Calculated properties

Q: What does HISS+SOC give for Bi₄Rh₄Se₃S [R3, rhombohedral]?
A: The unit-cell volume (hexagonal axes) is 732.2 Å³, the number of atoms in the cell is 36 and the volume per atom is 20.34 Å³.

Task: estimate the r²SCAN result for NbTa₂LaN₆ [Cm, monoclinic].
Answer: unit-cell volume (Z = 4) 531.2 Å³

Task: estimate the PBE result for As₂SiO₅ [Cmc2₁, orthorhombic].
Answer: unit-cell volume 449.9 Å³ and number of atoms in the cell 32

Q: What does PBEsol give for La₂Be₃Sb₄ [P6̄m2, hexagonal]?
A: The unit-cell volume (9 atoms) is 256.9 Å³.